Computed values

Compound	Symmetry	Functional	Result
BiAlSb2S6	R3m	HSE06+D3(BJ)	unit cell volume (hexagonal axes) 658.6 Å³; number of atoms in the cell 30
Fe2CrCl6	Pnnm	r²SCAN+U	unit cell volume (Z = 2) 392.2 Å³
Dy2CrSbO7	Imma	r²SCAN+U	unit cell volume 527.6 Å³; number of atoms in the cell 44
AuGa	Pnma	PBEsol	unit cell volume 138.9 Å³; number of atoms in the cell 8
ScGe2GaSe5	P3m1	rev-vdW-DF2	unit cell volume (Z = 1) 208.1 Å³; volume per atom 23.13 Å³
HfTiIr	Imma	r2SCAN	unit cell volume 205.8 Å³; number of formula units Z 4
Ni2AuAg	Fm-3m	LDA	unit cell volume (16 atoms) 210.7 Å³
Ga13Al14Ge2As27	R3	HSEsol	unit cell volume (hexagonal axes) 3772 Å³; number of atoms in the cell 168; volume per atom 22.45 Å³
CsRbIrCl4Br2	I-4m2	r2SCAN	unit cell volume 543.8 Å³; number of formula units Z 2
LaYNi2	Pm	r2SCAN	unit cell volume (4 atoms) 85.03 Å³
CuAlP2S6	R3	r²SCAN+rVV10	unit cell volume (hexagonal axes) 593.4 Å³; number of atoms in the cell 30
Sc9B	P-3m1	r2SCAN	unit cell volume (20 atoms) 452.2 Å³